r2SCAN with HSE06 band edges gives N_O in Mo1 O3 (P6₃/m) (6h site at (0.5, 0.42, 0.25), in equilibrium with the host's decomposition products) a defect formation energy of the +2 charge state for EF at the valence band edge of 1.67 eV, a defect formation energy of the +1 charge state for EF at the valence band edge of 3.15 eV, a defect formation energy of the 0 charge state for EF at the valence band edge of 5.41 eV and a defect formation energy of the -1 charge state for EF at the valence band edge of 7.60 eV.